Crystal & Symmetry & Case & Theory & Remark & Result \\
\hline
PtP2O6 & Pmna & - & r²SCAN & - & pressure derivative of the band gap 18.2 meV/GPa; calculated V(dE_g/dV) -0.54 eV; calculated direct-gap volume deformation potential a$_{V}$ -0.93 eV; hydrostatic bulk modulus 29.9 GPa \\
NdSe(100) contact on SnSe(010) [Cmcm] & - & - & r2SCAN+rVV10 with HSE06 band edges & this method failed a lab check: a barrier's change between two metals on one substrate; 4f levels left out & n-SBH -0.35 eV; p-SBH 0.84 eV \\
Pt8NiPd & P4/m & +0.8% biaxial strain in the (001) plane & CHGNet 0.3.0 (machine-learned potential) & - & energy difference ΔE with respect to the unstrained lattice 0.571 meV per atom; direction-averaged in-plane stress σ$_{ip}$ (positive for tension) 0.732 GPa \\
β-Tl$_{2}$UO$_{2}$(TeO$_{3}$)$_{2}$ & - & - & r2SCAN+rVV10 & - & electron occupation of the 2p subshell per oxygen atom 4.7; centroid of the occupied O 2p PDOS (E$_{VBM}$ = 0) -2.67 eV \\
InF3 & R-3c & Zn on In's site & r2SCAN with HSE06 band edges & further charges may be stable & charge-state transition level (−/0) referenced to the VBM 3.46 eV; charge-state transition level (−/0) under the CBM 2.99 eV \\
K$_{2}$La$_{4}$O$_{4}$Te$_{3}$ & I4/mmm & - & r²SCAN & - & mass per unit volume 5.51 g/cc; ΔE vs. competing phases 66 meV per atom; cohesive energy per atom 5.50 eV atom⁻¹ \\
tetragonal zircon bismuth vanadium tetraoxide & I4$_{1}$/amd & (001) biaxial strain, ε = -0.8% & MACE-MPA-0 (machine-learned potential) & - & energy difference ΔE with respect to the unstrained lattice 1.037 meV per atom; direction-averaged in-plane stress σ$_{ip}$ (positive for tension) -1.431 GPa \\
Cd$_{2}$(SeO$_{3}$)F$_{2}$ & Pnma & - & r²SCAN & - & convex hull distance ΔE$_{hull}$ 0.0 meV per atom; cohesive energy per atom 3.52 eV atom⁻¹; mass per unit volume 5.39 g/cc \\
CaAl$_{2}$SiO$_{6}$ & C2/c & - & r2SCAN + spin-orbit coupling & - & spin-orbit-induced spin splitting in the valence band 0.00 meV; k-linear spin-splitting coefficient of the valence band 0.00 eV Å; conduction-band spin splitting 0.00 meV; CB spin-splitting coefficient α 0.00 eV Å \\
YAg3Zn2 & P63/mmc & - & r²SCAN & - & absorptive part of the interband relative permittivity at 0.5 eV 74; absorptive part of the interband relative permittivity at 0.75 eV 51; absorptive part of the interband relative permittivity at 1 eV 42; absorptive part of the interband relative permittivity at 1.25 eV 33; absorptive part of the interband relative permittivity at 1.5 eV 20; absorptive part of the interband relative permittivity at 2 eV 9.3 \\
Hf$_{6}$CoAs$_{2}$ & P$\bar{6}$2m & - & r²SCAN & - & magnitude of the As quadrupole coupling constant 24.0 MHz; highest NQR transition frequency for As 12.0 MHz \\
Rb$_{3}$Na$_{3}$CdBr$_{8}$ & R$\bar{3}$m & - & r2SCAN+rVV10 & - & electron occupation of the 4p subshell per rubidium atom 6.0; centroid of the occupied Rb 4p PDOS (E$_{VBM}$ = 0) -9.06 eV; electron occupation of the 4d subshell per cadmium atom 10; centroid of the occupied Cd 4d PDOS (E$_{VBM}$ = 0) -6.65 eV; electron occupation of the 4p subshell per bromine atom 5.7; centroid of the occupied Br 4p PDOS (E$_{VBM}$ = 0) -0.81 eV \\